crystal; space group; system; functional; remark; result
(0001) Rh2Al3 surface; P-3m1; 10.2 Å thick film; PBEsol+DMFT; -; electronic heat capacity coefficient γ 5.805 mJ/(mol K²)
Hf3Ru4Ge; Pmmm; -; r2SCAN; -; "energy above hull 51 meV/atom; cohesive energy 6.75 eV/atom; states at Fermi level 0.09 per eV per atom; unenhanced Sommerfeld coefficient 1.68 mJ/(mol K²); density 13.12 g/cm³; formation energy with spin-orbit coupling -0.735 eV/atom"
Ta2Nb2CN; P3m1; -; PBEsol+DMFT; -; electronic heat capacity coefficient γ 6.552 mJ/(mol K²)
Pd3Pt2Ag3; Immm; -; r2SCAN; -; "energy above hull 42 meV/atom; cohesive energy 4.06 eV/atom; states at Fermi level 0.68 per eV per atom; unenhanced Sommerfeld coefficient 12.88 mJ/(mol K²); density 13.6 g/cm³; formation energy with spin-orbit coupling -0.026 eV/atom"
FeNi3Cu4; C2/m; -; r2SCAN; -; "energy above hull 91 meV/atom; cohesive energy 4.25 eV/atom; states at Fermi level 0.56 per eV per atom; unenhanced Sommerfeld coefficient 10.64 mJ/(mol K²); density 9.06 g/cm³"
Ba3Au2Ge4; C2/m; -; r2SCAN; -; "energy above hull 19 meV/atom; cohesive energy 3.89 eV/atom; states at Fermi level 0.55 per eV per atom; unenhanced Sommerfeld coefficient 11.61 mJ/(mol K²); density 7.16 g/cm³; formation energy with spin-orbit coupling -0.732 eV/atom"
ScAlB4; Pmmm; -; PBEsol; -; "mean linear thermal expansion coefficient at 300 K 7.305 10⁻⁶/K; mean Grüneisen parameter at 300 K 1.495; heat capacity at constant pressure at 300 K 96.30 J/(mol K); entropy at 298.15 K 68.70 J/(mol K)"
NiZr3S6; R-3; -; r2SCAN; -; "energy above hull 61 meV/atom; cohesive energy 5.52 eV/atom; states at Fermi level 0.34 per eV per atom; unenhanced Sommerfeld coefficient 8.0 mJ/(mol K²); density 4.42 g/cm³"
Sr2InHfO6; P21/c; -; r2SCAN; -; "isochoric heat capacity (50 K) 50 J/(mol K); isochoric heat capacity (100 K) 116 J/(mol K); isochoric heat capacity (200 K) 183 J/(mol K); isochoric heat capacity (298 K) 212 J/(mol K); isochoric heat capacity (600 K) 238 J/(mol K); isochoric heat capacity (1000 K) 245 J/(mol K)"
La3Pd12Al; P4/mmm; -; r2SCAN; -; "energy above hull 29 meV/atom; cohesive energy 4.79 eV/atom; states at Fermi level 0.31 per eV per atom; unenhanced Sommerfeld coefficient 11.7 mJ/(mol K²); density 10.17 g/cm³"
FeGa; Cmcm; -; PBEsol+DMFT; not the ground state; electronic heat capacity coefficient γ 34.96 mJ/(mol K²)
Zr3NbV8; R3m; -; r2SCAN; -; "energy above hull 64 meV/atom; cohesive energy 5.02 eV/atom; states at Fermi level 1.53 per eV per atom; unenhanced Sommerfeld coefficient 43.2 mJ/(mol K²); density 6.50 g/cm³"
Co2Si3; P-3m1; double counting: fixed, bands: r2scan, kelvin: 600; r2SCAN+DMFT at 600 K with a fixed double counting; -; "magnetic ions' share of the states at the poorer edge of the gap by DMFT, taken as 0 if there is no gap or a wide band sets it 0.00 %; electronic heat capacity coefficient by DMFT 4.0 mJ/(mol K²)"
YTaC2; R-3m; -; r2SCAN; -; "energy above hull 0.0 meV/atom; cohesive energy 7.46 eV/atom; states at Fermi level 0.14 per eV per atom; unenhanced Sommerfeld coefficient 1.32 mJ/(mol K²); density 9.27 g/cm³; formation energy with spin-orbit coupling -0.629 eV/atom"
Fe2RuRh5; Pbam; -; r2SCAN; -; "energy above hull 75 meV/atom; cohesive energy 5.40 eV/atom; states at Fermi level 0.91 per eV per atom; unenhanced Sommerfeld coefficient 17.12 mJ/(mol K²); density 11.25 g/cm³"
Ta2Nb2Ru; I4/mmm; -; r2SCAN; -; "energy above hull 0.0 meV/atom; cohesive energy 7.27 eV/atom; states at Fermi level 0.56 per eV per atom; unenhanced Sommerfeld coefficient 6.55 mJ/(mol K²); density 12.69 g/cm³; formation energy with spin-orbit coupling -0.260 eV/atom"
(101) SmCo2Ge2 surface; I4/mmm; 3.7 Å thick film; PBEsol+DMFT; -; electronic heat capacity coefficient γ 18.215 mJ/(mol K²)
Zr5SnP2; I4/mcm; -; r2SCAN; -; "energy above hull 0.0 meV/atom; cohesive energy 5.91 eV/atom; states at Fermi level 0.80 per eV per atom; unenhanced Sommerfeld coefficient 14.96 mJ/(mol K²); density 6.71 g/cm³; formation energy with spin-orbit coupling -1.105 eV/atom"
NiPtS2; I4122; -; PBEsol+DMFT; -; electronic heat capacity coefficient γ 7.664 mJ/(mol K²)
CsGaH4; Pnma; -; r2SCAN; -; "vibrational entropy (50 K) 34.2 J/(mol K); vibrational entropy (100 K) 66.6 J/(mol K); vibrational entropy (200 K) 109.8 J/(mol K); vibrational entropy (298 K) 141.0 J/(mol K); vibrational entropy (600 K) 210.6 J/(mol K); vibrational entropy (1000 K) 273.6 J/(mol K)"
RbSm(CO3)2; C2/c; -; r2SCAN; -; "isochoric heat capacity (50 K) 48 J/(mol K); isochoric heat capacity (100 K) 97 J/(mol K); isochoric heat capacity (200 K) 138 J/(mol K); isochoric heat capacity (298 K) 163 J/(mol K); isochoric heat capacity (600 K) 208 J/(mol K); isochoric heat capacity (1000 K) 231 J/(mol K)"
Ti8C4N; R-3m; -; r2SCAN; -; "energy above hull 15 meV/atom; cohesive energy 6.61 eV/atom; states at Fermi level 0.39 per eV per atom; unenhanced Sommerfeld coefficient 12.1 mJ/(mol K²); density 4.68 g/cm³"
ZnO3H4; P1; -; a learned potential, harmonic, on a structure that the potential relaxed and DFT didn't; -; "zero-point energy by a learned potential 192.3 meV per atom; vibrational entropy at 298 K by a learned potential 119.2 J/(mol K)"
YNiSi3; Cmmm; -; r2SCAN; -; "vibrational entropy (50 K) 5.5 J/(mol K); vibrational entropy (100 K) 29.5 J/(mol K); vibrational entropy (200 K) 81.5 J/(mol K); vibrational entropy (298 K) 122.5 J/(mol K); vibrational entropy (600 K) 203.0 J/(mol K); vibrational entropy (1000 K) 265.5 J/(mol K)"